Within GGA-PBE, Al1 B1 N2 [P3m1] is found to have a unit cell volume of 66.55 Å³ and a number of atoms in the cell of 8.

Within r2SCAN+rVV10, H2 Ni1 O4 Sn1 [P2$_1$/c] is found to have a unit cell volume (Z = 2) of 138.4 Å³ and a volume per atom of 8.650 Å³.

La2 O6 Sc1 Ti1 [P2$_1$/c] was studied in r2SCAN+U, where its unit cell volume (20 atoms) equals 259.2 Å³.

As2 Mg1 P2 Ru6 [Amm2] was studied in GGA-PBE, where its unit cell volume equals 319.9 Å³, its number of formula units Z equals 2 and its volume per atom equals 14.54 Å³.

Within PET-OMAD-S (machine-learned potential), Br4 K2 Pd1 [P4/mmm] is found to have a unit cell volume of 231.5 Å³ and a number of atoms in the cell of 7.

Bi2 S1 Sb2 Se1 Te4 [Cm] was studied in PBE+D3, where its unit cell volume (20 atoms) equals 636.3 Å³.

Na4VO4 [I-4] was studied in GGA-PBEsol, where its unit cell volume (18 atoms) equals 318.9 Å³.

Within GGA-PBE, Al6 Co1 Ni1 Ru1 [P3m1] is found to have a unit cell volume (9 atoms) of 142.0 Å³.

Within r2SCAN meta-GGA, K3 O8 Ta2 Y1 [P$\bar{3}$m1] is found to have a unit cell volume (Z = 1) of 245.4 Å³.

Within DFT-LDA, SnSi3O8 [C2] is found to have a unit cell volume (24 atoms) of 325.0 Å³.

Within r2SCAN meta-GGA, Ge1 N1 Pd1 Sr1 [P4/nmm] is found to have a unit cell volume (Z = 2) of 143.5 Å³.

Cu4SnGeS6 [Cm] was studied in r2SCAN+D3(BJ)-ATM, where its unit cell volume equals 453.3 Å³ and its number of formula units Z equals 2.

Au2 Ba1 O4 [I4$_1$/a] was studied in B3LYP, where its unit cell volume (28 atoms) equals 446.3 Å³ and its volume per atom equals 15.94 Å³.

breithauptite (NiSb) was studied in DFT-LDA, where its unit cell volume equals 66.41 Å³ and its number of formula units Z equals 2.

Within r2SCAN+D3(BJ), VSnS2Se2 [P2/m] is found to have a unit cell volume (6 atoms) of 131.5 Å³ and a volume per atom of 21.91 Å³.

Al1 As4 In2 Sb1 [R3m] was studied in PET-OMAD-S (machine-learned potential), where its unit cell volume (hexagonal axes, 24 atoms) equals 669.5 Å³.

Within GGA-PBEsol, C1 Ga2 O1 [P3m1] is found to have a unit cell volume of 49.32 Å³ and a number of atoms in the cell of 4.

BaTe3 [C2/m] was studied in HSE06 hybrid DFT, where its unit cell volume equals 299.9 Å³ and its number of formula units Z equals 2.

Al5 As2 B1 N1 P3 [Pm] was studied in GGA-PBEsol, where its unit cell volume (Z = 1) equals 211.2 Å³ and its volume per atom equals 17.60 Å³.

Nb2 O6 Pb1 [C2/c] was studied in r2SCAN meta-GGA, where its unit cell volume (36 atoms) equals 475.9 Å³.

Co1 Si2 [I4/mmm] was studied in GFN1-xTB (tight binding), where its unit cell volume (Z = 2) equals 77.68 Å³.

Within BEEF-vdW, Hf1 Li2 Se5 Sr2 [C2/m] is found to have a unit cell volume (20 atoms) of 502.7 Å³ and a volume per atom of 25.14 Å³.

Cr3 Mo1 W2 [Amm2] was studied in MS1, where its unit cell volume equals 162.9 Å³ and its number of formula units Z equals 2.

TiNb2Mo3 [Amm2] was studied in r2SCAN+SOC, where its unit cell volume equals 197.5 Å³ and its number of atoms in the cell equals 12.

Within DFT-LDA, Hf1 V2 W3 [Cmmm] is found to have a unit cell volume of 181.5 Å³ and a number of formula units Z of 2.

Within GGA-PBEsol, As2 Sc1 Sm1 [R$\bar{3}$m] is found to have a unit cell volume (hexagonal axes, 12 atoms) of 272.3 Å³.

Gd1 Pt1 Si1 [P$\bar{6}$m2] was studied in r2SCAN meta-GGA, where its unit cell volume (3 atoms) equals 61.26 Å³ and its volume per atom equals 20.42 Å³.

Ga2 Ge1 Mg1 N4 [Amm2] was studied in PET-OMAD-S (machine-learned potential), where its unit cell volume equals 186.9 Å³ and its number of formula units Z equals 2.

Within revPBE+D3, zinc-blende InAs [F-43m] is found to have a unit cell volume of 225.6 Å³ and a number of formula units Z of 4.

Ba3Fe2O5F2 [I4/mmm] was studied in PBE+U, where its unit cell volume (24 atoms) equals 367.7 Å³.

Au1 Ga1 Li1 Y1 [F$\bar{4}$3m] was studied in HSE06 hybrid DFT, where its unit cell volume equals 315.5 Å³ and its number of formula units Z equals 4.

Within r2SCAN meta-GGA, Hf1 O6 Pb2 Zr1 [Fm$\bar{3}$m] is found to have a unit cell volume of 567.7 Å³ and a number of formula units Z of 4.